First-principles data

r2SCAN, by a search for non-collinear orders gives cubic Mn3Si (space group Pm-3m, cubic) a net moment with spins free to turn of 3.62 μB per formula unit.